Pb4Cd2Se5Te in P-3m1; HSE; lowest optical phonon frequency at Γ (imaginary shown as negative) 24.40 1/cm
Ti3ZrSi4 in Pm, no. 6; SevenNet-l3i5 (machine-learned potential); lowest optical phonon frequency at Γ (imaginary shown as negative) 143.7 1/cm
MoTiW2Se8 in Pmm2, no. 25, +2.25% shear strain between [010] and [100]; GFN1-xTB (tight binding) (remark: doubtful: it relaxed to a cell whose proportions differ from the given one's by over 8%); lowest optical phonon frequency at Γ (imaginary shown as negative) 15.29 1/cm
NiAu2Sn4 in C2/m; MACE-MPA-0 (machine-learned potential); lowest optical phonon frequency at Γ (imaginary shown as negative) 38.06 1/cm
ZnPbSn2P3Sb in P1, +1% biaxial strain in the (100) plane, other dimensions held; PET-OMAD-S (machine-learned potential); lowest optical phonon frequency at Γ (imaginary shown as negative) 48.99 1/cm
BaAg2 in P6/mmm; GGA-PBEsol; lowest optical phonon frequency at Γ (imaginary shown as negative) 68.30 1/cm
Zr3HfSc in Cm, no. 8, +1.6% biaxial strain in the (001) plane; PET-OMat-S (machine-learned potential); lowest optical phonon frequency at Γ (imaginary shown as negative) 83.96 1/cm
K2TeO4 in I4/mmm, no. 139; GGA-PBEsol; lowest optical phonon frequency at Γ (imaginary shown as negative) 129.9 1/cm; direction-averaged optical dielectric constant 3.607; long-wavelength index of refraction (isotropic average) 1.899; signed birefringence (nε − nω) -0.175
IrNaSe2 in R3m, no. 160; GGA-PBEsol; lowest optical phonon frequency at Γ (imaginary shown as negative) 100.6 1/cm
C2N2 in Pbca, no. 61, at 3 GPa; HSE06+D3; lowest optical phonon frequency at Γ (imaginary shown as negative) 65.48 1/cm
MnTiTa in Imma, no. 74; PET-OMat-S (machine-learned potential); lowest optical phonon frequency at Γ (imaginary shown as negative) 122.8 1/cm
AgCaSCl in R3m, no. 160; r²SCAN+rVV10; lowest optical phonon frequency at Γ (imaginary shown as negative) 87.10 1/cm